Simulation summary

PBEsol + SOC run on Ca2 Ge2 Sn1 (P4/mbm, no. 127) finished: phonon energy below which half of the resistivity at 77 K lies = 11 meV
r²SCAN run on Pt1 S1 Sb1 (P2₁3, no. 198) finished: phonon energy below which half of the resistivity at 77 K lies = 10 meV
r²SCAN run on Zr5Si3N (P63/mcm) finished: phonon energy below which half of the resistivity at 77 K lies = 9.7 meV